Computed values

r2SCAN+rVV10 run on C10H12O3 (P-1) finished: volume per atom = 8 Å^3/atom
r2SCAN+U run on AgNi(SO4)2 (P-1), 300 K finished: frequency below which phonons contribute 90% of κ_L in 100 nm grains = 195 cm^-1